Formula  Space group  System  Theory  Remark  Result
Mg2ZnSb2  P3m1, No. 156  -  DFT-HSE06  -  calculated smallest valence-to-conduction band separation at the same k-point 1.27 eV; calculated E_gap with SO coupling 0.00 eV
NaGaTe2  P-4m2, No. 115  (001) biaxial strain, ε = -1%  DFT-HSE06  -  strain perpendicular to the (001) plane 0.770 %
RbNaPtH6  P312, No. 149  -  DFT-r2SCAN  -  density-of-states mass of conduction electrons 2.4 m₀; electron effective density of states (Nc) at 300 K 9.3e+19 cm^-3; energy difference between the first and second conduction bands 0.90 eV; m_h 1.9 m₀; m_dh* 2.7 m₀; valence band effective density of states N_v at 300 K 1.1e+20 cm^-3
InSnSb  P3m1, No. 156  -  DFT-r2SCAN  -  Drude plasma energy 6.0 eV; v_F,rms 1.08 ×10⁶ m/s; electronic density of states N(E_F) for both spin directions 0.35 per eV per atom; dimensionless electron–phonon coupling (EPC) strength λ 0.65; electron–phonon transport coupling constant λ_tr 0.62; λ_tr-weighted median phonon energy 9.2 meV
RuB2(110) on SiGe(110)  -  -  r2SCAN+rVV10  this method failed a lab check: work of separation  work of separation W_sep 2.98 J/m^2
C12H14O2S  P-1, No. 2  -  r2SCAN+rVV10 shifted to the HSE06 gap  -  direct absorption edge (α = 1 μm⁻¹) 4.50 eV; calculated offset of the absorption onset above the band gap 0.09 eV; direct absorption edge (α = 10 μm⁻¹) 4.50 eV; absorption coefficient at 589 nm from direct transitions 0.00 per μm; theoretical maximum power conversion efficiency of a 0.5 μm thick solar cell from direct absorption 0.0 %
Y2Co2Al  Cmmm  -  DFT-r2SCAN  -  mean Bader effective charge Q_B of Y 1.55 e; mean Bader effective charge Q_B of Co -1.13 e; mean Bader effective charge Q_B of Al -0.83 e
MnPdAu2  P4/mmm, No. 123  -  DFT-r2SCAN  -  imaginary part of the interband dielectric function at 3 eV 13; imaginary part of the interband dielectric function at 5 eV 4.9